crystal; space group; method; result
Fe2MnSi; No. 225; DFT (r2SCAN); "volume of the unit cell 172.5 Å³; number of atoms in the cell 16; volume per atom 10.78 Å³"
KClF; No. 139; HSE03; volume of the unit cell (Z = 4) 274.0 Å³
SiGe; P3m1; Tersoff (force field); volume of the unit cell (6 atoms) 127.6 Å³
B3As2P; No. 36; DFT (r2SCAN); volume of the unit cell (24 atoms) 311.3 Å³